Simulation summary

formula & symmetry & method & remark & result & expt. \\
\hline
Pb2B2O5 & P1 & r2SCAN meta-GGA & - & dE_g/dP -40.8 meV/GPa; theoretical dE_g/d ln V 1.95 eV; theoretical logarithmic volume derivative of the minimum direct bandgap 1.75 eV; hydrostatic bulk modulus 47.8 GPa & - \\
Ba(NO$_{3}$)Cl & Pnma, no. 62 & r2SCAN meta-GGA & - & dE_g/dP -34.7 meV/GPa; theoretical dE_g/d ln V 1.23 eV; theoretical logarithmic volume derivative of the minimum direct bandgap 1.23 eV; hydrostatic bulk modulus 35.4 GPa & - \\
CaAl$_{2}$Se$_{2}$S$_{2}$ & Cccm, no. 66 & r2SCAN meta-GGA & - & dE_g/dP -26.9 meV/GPa; theoretical dE_g/d ln V 1.05 eV; theoretical logarithmic volume derivative of the minimum direct bandgap 0.64 eV; hydrostatic bulk modulus 38.9 GPa & - \\
CaSe$_{2}$ & I4/mcm, no. 140 & r2SCAN meta-GGA & - & dE_g/dP -10.5 meV/GPa; theoretical dE_g/d ln V 0.52 eV; theoretical logarithmic volume derivative of the minimum direct bandgap -0.65 eV; hydrostatic bulk modulus 49.9 GPa & - \\
Cs2S2 & Immm & r2SCAN+rVV10 & - & dE_g/dP 23.2 meV/GPa; theoretical dE_g/d ln V -0.32 eV; theoretical logarithmic volume derivative of the minimum direct bandgap -1.06 eV; hydrostatic bulk modulus 13.9 GPa & - \\
alpha-thulium disilicate & - & r2SCAN meta-GGA & 4f levels left out & dE_g/dP 32.1 meV/GPa; theoretical dE_g/d ln V -4.30 eV; theoretical logarithmic volume derivative of the minimum direct bandgap -4.76 eV; hydrostatic bulk modulus 134 GPa & - \\
ilmenite-type lithium metaarsenate & R$\bar{3}$, no. 148 & r2SCAN meta-GGA & - & dE_g/dP 55.8 meV/GPa; theoretical dE_g/d ln V -4.96 eV; theoretical logarithmic volume derivative of the minimum direct bandgap -5.02 eV; hydrostatic bulk modulus 88.8 GPa & - \\
AgCu$_{2}$TeO$_{6}$ & C2/c, no. 15 & r2SCAN meta-GGA & - & dE_g/dP 22.1 meV/GPa; theoretical dE_g/d ln V -1.64 eV; theoretical logarithmic volume derivative of the minimum direct bandgap -0.62 eV; d(log moment)/d(log volume) 0.43; hydrostatic bulk modulus 74.4 GPa & - \\
kukharenkoite-(Ce) (Ba$_{2}$Ce(CO$_{3}$)$_{3}$F) & - & r2SCAN+U & - & dE_g/dP -3.8 meV/GPa; theoretical dE_g/d ln V 0.27 eV; theoretical logarithmic volume derivative of the minimum direct bandgap 0.28 eV; d(log moment)/d(log volume) 0.02; hydrostatic bulk modulus 70.7 GPa & - \\
CdBeO$_{2}$ & I$\bar{4}$2d, no. 122 & r2SCAN meta-GGA & - & dE_g/dP 21.7 meV/GPa; theoretical dE_g/d ln V -3.16 eV; theoretical logarithmic volume derivative of the minimum direct bandgap -2.58 eV; hydrostatic bulk modulus 145 GPa & - \\
C12H10O2 & P-1 & r2SCAN+rVV10 & - & dE_g/dP -84.9 meV/GPa; theoretical dE_g/d ln V 1.19 eV; theoretical logarithmic volume derivative of the minimum direct bandgap 1.02 eV; hydrostatic bulk modulus 14.0 GPa & - \\
PtSnS$_{4}$ & P2/m, no. 10 & r2SCAN+rVV10 & - & dE_g/dP -201 meV/GPa; theoretical dE_g/d ln V 5.44 eV; theoretical logarithmic volume derivative of the minimum direct bandgap 2.84 eV; hydrostatic bulk modulus 27.0 GPa & - \\
α-hafnium tungstate & - & r2SCAN meta-GGA & - & dE_g/dP 12.4 meV/GPa; theoretical dE_g/d ln V -1.28 eV; theoretical logarithmic volume derivative of the minimum direct bandgap -1.42 eV; hydrostatic bulk modulus 103 GPa & bulk modulus = 69 GPa (α, 298 K) \\
MnFeTe$_{2}$ & P$\bar{4}$m2, no. 115 & r2SCAN+rVV10 & - & dE_g/dP -33.7 meV/GPa; theoretical dE_g/d ln V 0.66 eV; theoretical logarithmic volume derivative of the minimum direct bandgap 0.70 eV; d(log moment)/d(log volume) 0.20; hydrostatic bulk modulus 19.5 GPa & - \\
Y$_{2}$ZnMnO$_{6}$ & P2$_{1}$/c, no. 14 & r2SCAN+U & - & dE_g/dP 17.8 meV/GPa; theoretical dE_g/d ln V -3.35 eV; theoretical logarithmic volume derivative of the minimum direct bandgap -4.20 eV; d(log moment)/d(log volume) 0.41; hydrostatic bulk modulus 189 GPa & - \\
C3H4Cl2CuN2S & P21/c & r2SCAN+rVV10 & - & dE_g/dP -18.2 meV/GPa; theoretical dE_g/d ln V 0.32 eV; theoretical logarithmic volume derivative of the minimum direct bandgap 0.54 eV; d(log moment)/d(log volume) 0.03; hydrostatic bulk modulus 17.3 GPa & - \\
WSb$_{2}$O$_{6}$ & Aea2, no. 41 & r2SCAN meta-GGA & - & dE_g/dP -154 meV/GPa; theoretical dE_g/d ln V 6.55 eV; theoretical logarithmic volume derivative of the minimum direct bandgap 6.49 eV; hydrostatic bulk modulus 42.4 GPa & - \\
bismuth niobate & I4$_{1}$/a, no. 88 & r2SCAN meta-GGA & - & dE_g/dP -33.2 meV/GPa; theoretical dE_g/d ln V 4.08 eV; theoretical logarithmic volume derivative of the minimum direct bandgap 3.20 eV; hydrostatic bulk modulus 123 GPa & - \\
Cd$_{4}$Be$_{3}$Si$_{3}$O$_{12}$Se & P$\bar{4}$3n, no. 218 & r2SCAN meta-GGA & - & dE_g/dP 38.5 meV/GPa; theoretical dE_g/d ln V -4.71 eV; theoretical logarithmic volume derivative of the minimum direct bandgap -5.18 eV; hydrostatic bulk modulus 123 GPa & - \\
CsK2Mn3(P2O7)2Cl & P2/c & r2SCAN+U & - & dE_g/dP -40.3 meV/GPa; theoretical dE_g/d ln V 1.73 eV; theoretical logarithmic volume derivative of the minimum direct bandgap 1.56 eV; d(log moment)/d(log volume) 0.02; hydrostatic bulk modulus 43.0 GPa & - \\
MgMnF$_{6}$ & R$\bar{3}$, no. 148 & r2SCAN+U & - & dE_g/dP 44.1 meV/GPa; theoretical dE_g/d ln V -1.23 eV; theoretical logarithmic volume derivative of the minimum direct bandgap -1.23 eV; d(log moment)/d(log volume) 0.01; hydrostatic bulk modulus 27.9 GPa & - \\
Ba$_{2}$Sc$_{2}$O$_{5}$ & P4/mmm, no. 123 & r2SCAN meta-GGA & - & dE_g/dP 9.5 meV/GPa; theoretical dE_g/d ln V -1.09 eV; theoretical logarithmic volume derivative of the minimum direct bandgap -1.09 eV; hydrostatic bulk modulus 115 GPa & - \\
antimony oxysulfide & C2/m, no. 12 & r2SCAN+rVV10 & - & dE_g/dP -78.2 meV/GPa; theoretical dE_g/d ln V 2.18 eV; theoretical logarithmic volume derivative of the minimum direct bandgap 2.19 eV; hydrostatic bulk modulus 27.8 GPa & - \\
AgNbF$_{6}$ & P$\bar{3}$1c, no. 163 & r2SCAN meta-GGA & - & dE_g/dP -103 meV/GPa; theoretical dE_g/d ln V 0.94 eV; theoretical logarithmic volume derivative of the minimum direct bandgap 0.89 eV; hydrostatic bulk modulus 9.1 GPa & - \\
C6H5N3 & P21/m & r2SCAN+rVV10 & - & dE_g/dP -1.3 meV/GPa; theoretical dE_g/d ln V 0.02 eV; theoretical logarithmic volume derivative of the minimum direct bandgap 0.43 eV; hydrostatic bulk modulus 12.9 GPa & - \\
Ag2PSe3 & P212121 & r2SCAN meta-GGA & - & dE_g/dP 28.9 meV/GPa; theoretical dE_g/d ln V -0.94 eV; hydrostatic bulk modulus 32.5 GPa & - \\
HfVI$_{6}$ & P$\bar{3}$1m, no. 162 & r2SCAN+U+rVV10 & - & dE_g/dP -75.3 meV/GPa; theoretical dE_g/d ln V 0.92 eV; theoretical logarithmic volume derivative of the minimum direct bandgap 0.88 eV; d(log moment)/d(log volume) 0.02; hydrostatic bulk modulus 12.3 GPa & - \\
Al$_{4}$SnSe$_{7}$ & Pc, no. 7 & r2SCAN+rVV10 & - & dE_g/dP 8.8 meV/GPa; theoretical dE_g/d ln V -0.28 eV; hydrostatic bulk modulus 32.3 GPa & - \\
distrontium cuprate & Immm, no. 71 & r2SCAN meta-GGA & - & dE_g/dP 2.3 meV/GPa; theoretical dE_g/d ln V -0.24 eV; theoretical logarithmic volume derivative of the minimum direct bandgap -0.23 eV; d(log moment)/d(log volume) 0.10; hydrostatic bulk modulus 106 GPa & - \\
Ga2V3O8 & C2/c & r2SCAN+U & - & dE_g/dP -17.6 meV/GPa; theoretical dE_g/d ln V 2.97 eV; theoretical logarithmic volume derivative of the minimum direct bandgap 1.69 eV; d(log moment)/d(log volume) 0.31; hydrostatic bulk modulus 169 GPa & - \\
Mg$_{3}$Se$_{2}$S & Immm, no. 71 & r2SCAN meta-GGA & - & dE_g/dP 27.5 meV/GPa; theoretical dE_g/d ln V -1.92 eV; theoretical logarithmic volume derivative of the minimum direct bandgap -2.16 eV; hydrostatic bulk modulus 70.0 GPa & - \\
NH$_{4}$La(C$_{2}$O$_{4}$)(SO$_{4}$)·H$_{2}$O & P2$_{1}$/c, no. 14 & r2SCAN+rVV10 & - & dE_g/dP 15.2 meV/GPa; theoretical dE_g/d ln V -0.64 eV; theoretical logarithmic volume derivative of the minimum direct bandgap -0.89 eV; hydrostatic bulk modulus 42.3 GPa & - \\